DFT results

| Crystal | Symmetry | Method | Result |
|---|---|---|---|
| CdZn3Se2Te2 | P3m1 | HSE06 | volume of the conventional unit cell 220.0 Å³; number of formula units Z 1 |
| NaVWO6 | Cm | r2SCAN | volume of the conventional unit cell (18 atoms) 231.3 Å³ |
| TiW3 | Immm | r2SCAN | cell volume V 126.7 Å³; number of formula units Z 2 |
| WCu7 | Fm-3m | r2SCAN | unit cell volume (32 atoms) 392.8 Å³; volume per atom 12.28 Å³ |
| SbGa2Al3As6 | P3m1 | GFN1-xTB (tight binding) | volume of the unit cell 282.4 Å³; number of atoms in the cell 12; volume per atom 23.53 Å³ |
| VCu5 | Cmmm | r2SCAN | unit cell volume 146.1 Å³; number of formula units Z 2 |
| Sr2HfPbO6 | Fm-3m | MACE-MPA-0+D3(BJ) (machine-learned potential) | unit cell volume 584.7 Å³; number of formula units Z 4 |
| TiNiSi-type MnCoSi | - | CHGNet 0.3.0 (machine-learned potential) | volume of the unit cell (Z = 4) 142.8 Å³ |
| Ge2TeSe | R3m | rev-vdW-DF2 | cell volume V (hexagonal axes) 304.2 Å³; number of formula units Z 3 |
| RbScO(CN2) | P4/nmm | r²SCAN+rVV10 | unit cell volume (Z = 2) 213.1 Å³ |
| Y2MoO5 | P42/m | r2SCAN | cell volume 425.3 Å³; number of formula units Z 4 |
| Sr3YAu4Al4 | Pm | PBEsol | cell volume V (12 atoms) 267.0 Å³ |
| TiMoPd4 | C2/m | PBEsol | unit-cell volume (Z = 2) 174.9 Å³; volume per atom 14.57 Å³ |
| Ru4Au5 | I4/mmm | PBEsol | cell volume V (Z = 2) 277.6 Å³ |
| SnGeSi2O8 | Imm2 | SevenNet-l3i5 (machine-learned potential) | unit-cell volume 229.0 Å³; number of formula units Z 2 |
| AgScCr2O7 | C2 | r²SCAN+U | unit-cell volume 295.7 Å³; number of atoms in the cell 22 |
| HgZnSe2 | P63mc | PBE | unit cell volume 215.9 Å³; number of formula units Z 2 |
| Na4PbO4 | P-1 | r2SCAN | unit cell volume 278.1 Å³; number of formula units Z 2 |
| SnAgIn | P4/nmm | N12 | volume of the conventional unit cell (6 atoms) 134.8 Å³ |
| Sn6AsSe3S2 | C2/m | r²SCAN+rVV10 | unit cell volume (24 atoms) 605.3 Å³ |
| Hf3RhCu2 | P4/mmm | SevenNet-l3i5 (machine-learned potential) | volume of the unit cell (Z = 1) 102.8 Å³ |
| beta-SrCN2 | - | r2SCAN | unit cell volume (hexagonal axes, Z = 3) 206.3 Å³ |
| La2YGa | P4/mmm | r2SCAN | cell volume V (4 atoms) 115.3 Å³ |
| VGe | P213 | HSE06 | unit cell volume 111.7 Å³; number of formula units Z 4 |